Values from experiment

U3As4 (Th3P4 type, I-43d, 28 atoms per cell) | lab-measured | conventional cell volume 615.6 Å³, or 21.99 Å³ per atom
SmOI (PbFCl type, P4/nmm, Z = 2) | lab-measured | conventional cell volume 148.5 Å³, or 24.76 Å³ per atom